Simulation summary

orthorhombic NiO$_8$Pb$_2$Pd (Imm2, no. 44) (in the unit cell of NiPdSn$_2$O$_8$) was studied in PBEsol+DMFT, where its max. long-lived d moment (PM state) equals 0.045 Bohr magnetons and its max. instantaneous d moment equals 1.189 Bohr magnetons.